- Sc2Ni4Al3 (space group Cmce): r²SCAN field gradient Vzz (Sc) 2.72 ×10²¹ V/m², field gradient's asymmetry (Sc) 0.09, quadrupole coupling size (Sc) 14.5 MHz, highest NQR line (Sc) 3.10 MHz
- TaRhGa2 (space group P4/mmm): r²SCAN field gradient Vzz (Ta) 18.4 ×10²¹ V/m², field gradient's asymmetry (Ta) 0.00, quadrupole coupling size (Ta) 1412 MHz, highest NQR line (Ta) 303 MHz, field gradient Vzz (Rh) 5.28 ×10²¹ V/m², field gradient's asymmetry (Rh) 0.00